## PdS (space group P42/mmc)
DFT-r2SCAN results
sunlight absorbed by an opaque piece: 57 %
daylight through a 10 nm film: 23 %
width of hyperbolic range: 0.00 eV
mean interband ε2 from 800 to 2500 nm: 3.0

## AgNi$_2$Se$_3$ (space group P$\bar{3}$m1)
DFT-r2SCAN results
sunlight absorbed by an opaque piece: 49 %
daylight through a 10 nm film: 24 %
width of hyperbolic range: 0.00 eV
mean interband ε2 from 800 to 2500 nm: 22

## N$_2$SiSr$_2$ (space group Cmce)
DFT-r2SCAN results
sunlight absorbed by an opaque piece: 72 %
daylight through a 10 nm film: 76 %
width of hyperbolic range: 1.15 eV
mean interband ε2 from 800 to 2500 nm: 1.5